| crystal | space group | method | remark | result |
|---|---|---|---|---|
| ZrTiV2O6 | R3 | r2SCAN+U | - | unit cell volume (hexagonal axes, 30 atoms) 335.4 Å³ |
| Mg10AlBi | C2 | vdW-DF-C09 | - | cell volume (24 atoms) 545.2 Å³ |
| Y2TeSe | R3m | PBEsol | - | volume of the unit cell (hexagonal axes) 305.8 Å³; number of formula units Z 3; volume per atom 25.48 Å³ |
| AgAlSe2 | R-3m | r2SCAN | - | unit cell volume (hexagonal axes, 12 atoms) 278.1 Å³ |
| NaCdSbS3 | C2/c | PBEsol | - | conventional cell volume (Z = 8) 1077 Å³; volume per atom 22.45 Å³ |
| In6AlAs5Sb2 | R3m | PBEsol | - | volume of the unit cell (hexagonal axes) 1228 Å³; number of atoms in the cell 42 |
| In2AlGaN3As | Cm | PBEsol | - | volume of the unit cell 245.8 Å³; number of formula units Z 2 |
| WMoS3Se | P3m1 | PET-OMAD-S+D3(BJ) (machine-learned potential) | - | volume of the unit cell 101.6 Å³; number of formula units Z 1 |
| ZnNiPd6 | P4/mmm | MACE-MPA-0 (machine-learned potential) | - | unit-cell volume 117.9 Å³; number of formula units Z 1 |
| HfMg5 | P2/m | MACE-MPA-0 (machine-learned potential) | - | unit cell volume (6 atoms) 133.5 Å³ |
| Ga4As2PBi | P-42m | HSE06 | - | unit cell volume (Z = 1) 193.5 Å³ |
| InAlSb2 | R3m | PET-OMAD-S (machine-learned potential) | - | volume of the unit cell (hexagonal axes, 12 atoms) 381.0 Å³; volume per atom 31.75 Å³ |
| Sr2TiSnO6 | P4/mmm | PBE | - | unit cell volume 130.2 Å³; number of atoms in the cell 10 |
| NiAs-type IrSn | P63/mmc | LDA | - | unit cell volume (4 atoms) 74.67 Å³ |
| Ti3O | P312 | CHGNet 0.3.0 (machine-learned potential) | - | conventional cell volume 328.6 Å³; number of atoms in the cell 24 |
| Al3PAs2 | Imm2 | TPSS | - | unit cell volume 268.2 Å³; number of atoms in the cell 12 |
| FeSi4As3P | P1 | HSE06 | - | unit-cell volume (Z = 1) 154.9 Å³ |
| ScInTe2 | R-3m | r2SCAN+rVV10 | - | unit cell volume (hexagonal axes) 361.3 Å³; number of atoms in the cell 12; volume per atom 30.11 Å³ |
| ZnGaAlS4 | I-4 | r2SCAN | - | unit cell volume 292.9 Å³; number of formula units Z 2 |
| Hf2TiAl | I4/mmm | r2SCAN | - | unit cell volume (8 atoms) 153.4 Å³ |
| Pt8CoAuZn6 | Cmmm | PBEsol | doubtful: it relaxed to a cell whose proportions differ from the given one's by over 8% | conventional cell volume 453.4 Å³; number of atoms in the cell 32; volume per atom 14.17 Å³ |
| Na3Ca2TcO6 | C2/m | r2SCAN | - | unit-cell volume 301.0 Å³; number of formula units Z 2 |
| Cu3AuIn5Sn3 | Cm | PBEsol | - | cell volume (Z = 2) 518.9 Å³ |
| Ca2AuMg | P4/mmm | r2SCAN | - | unit cell volume 105.2 Å³; number of formula units Z 1 |
| Cu3Au-type HfPt3 | - | rev-vdW-DF2 | - | cell volume (4 atoms) 64.45 Å³ |
| FeSe | R-3m | PBEsol | - | unit cell volume (hexagonal axes, 6 atoms) 92.67 Å³; volume per atom 15.45 Å³ |
| zinc blende CdS | F-43m | PET-OMAD-S+D3(BJ) (machine-learned potential) | - | unit cell volume (8 atoms) 192.3 Å³; volume per atom 24.03 Å³ |
| V3Pt | P4/mmm | r2SCAN | - | unit cell volume (Z = 1) 55.40 Å³ |
| Cs2PbBrCl3 | I4mm | r2SCAN+rVV10 | - | unit-cell volume (Z = 2) 550.8 Å³ |
| AgCuPdSb | F-43m | PBEsol | - | volume of the unit cell (Z = 4) 261.7 Å³ |
| Mo2SnP | Pmn21 | PBEsol | - | unit cell volume (8 atoms) 132.5 Å³ |
| ScGaAl3 | Cmmm | PBEsol | - | volume of the unit cell 334.2 Å³; number of atoms in the cell 20 |